According to r2SCANh, Sr2NbO3N [I4mm] has a total magnetic moment per formula unit of 0.00 μB.
At the DFT (r2SCAN) level, MgHf2S3 (magnesium hafnium sulfide) [#160] shows a magnetic moment of 0.00 μB/formula unit.
According to r2SCAN+rVV10, ThTeO4 [#29] has a net magnetic moment of 0.00 μB/formula unit.
At the BEEF-vdW level, haydeeite (Cu3Mg(OH)6Cl2) shows a magnetic moment of 3.00 μB per formula unit.
At the DFT (r2SCAN) level, TaRu7 [P-6m2] shows a total magnetic moment of 0.00 μB per formula unit.
At the r2SCAN+rVV10 level, Sr2Ca3B3N6 [Fmmm] shows a magnetic moment per formula unit of 0.00 μB.
According to DFT (r2SCAN), tungsten dioxide [#60] has a net moment of 0.00 μB/formula unit.
According to DFT (r2SCAN), MnFe2Al [F-43m] (remark: not the ground state) has a total spin moment of 8.07 μB/formula unit.
According to DFT (r2SCAN), VFeAs2 (vanadium iron arsenide) [#26] has a magnetic moment of 0.00 μB/formula unit.
According to DFT-PBEsol, La2NiVO6 (lanthanum nickel vanadium oxide) [#123] (remark: doubtful; another spin order may be lower) has a magnetic moment per formula unit of 1.29 μB.
According to DFT (r2SCAN), PrGa4 intermetallic [#74] (remark: 4f moments left out) has a net moment of 0.00 μB/formula unit.
At the DFT-PBEsol level, CaCu5-type LaCo5 shows a total magnetic moment per formula unit of 6.75 μB.